{"formula": "rhombohedral Al5PSb4", "sg": "R3m", "case": "under biaxial strain of +1.5% in the (0001) plane", "xc": "PET-MAD-S 1.6+D3(BJ) (machine-learned potential)", "ΔE vs. the undeformed cell [meV atom⁻¹]": 4.615, "average in-plane normal stress (+ tensile, − compressive) [GPa]": 1.746}
{"formula": "wurtzite cadmium telluride", "sg": "P63mc", "case": "[0001] axis strained uniaxially by +0.5%", "xc": "SCAN", "ΔE vs. the undeformed cell [meV atom⁻¹]": 0.159, "uniaxial normal stress (compression negative) [GPa]": 0.323}
{"formula": "monoclinic Cu7Sn3", "sg": "C2/m", "case": "+3% uniaxial deformation along [001], cell otherwise fixed", "xc": "PET-OMat-S (machine-learned potential)", "ΔE vs. the undeformed cell [meV atom⁻¹]": 4.222, "uniaxial normal stress (compression negative) [GPa]": 2.752}
{"formula": "zinc-blende gallium antimonide", "case": "+2.25% [110]/[001] shear strain", "xc": "DFT (r2SCAN)", "ΔE vs. the undeformed cell [meV atom⁻¹]": 1.979, "shear component of the stress tensor [GPa]": 0.978}
{"formula": "epsilon-Ti2N", "sg": "P42/mnm", "case": "+1.5% uniaxial strain along [110]", "xc": "PET-OMat-S (machine-learned potential)", "ΔE vs. the undeformed cell [meV atom⁻¹]": 2.167, "uniaxial normal stress (compression negative) [GPa]": 3.483}
{"formula": "tetragonal PtZn8", "sg": "I4/mmm", "case": "+2% equibiaxial strain in (001), other strain components zero", "xc": "DFT (PBEsol)", "remark": "doubtful", "ΔE vs. the undeformed cell [meV atom⁻¹]": 6.812}
{"formula": "LaScAl2O6", "sg": "P4/mmm", "case": "+1.5% shear strain between [100] and [001]", "xc": "SevenNet-0 (machine-learned potential)", "ΔE vs. the undeformed cell [meV atom⁻¹]": 0.729, "shear component of the stress tensor [GPa]": 1.496}
{"formula": "cubic copper nitride", "case": "under biaxial strain of -1.6% in the (110) plane", "xc": "DFT (r2SCAN)", "ΔE vs. the undeformed cell [meV atom⁻¹]": 3.886, "average in-plane normal stress (+ tensile, − compressive) [GPa]": -2.915}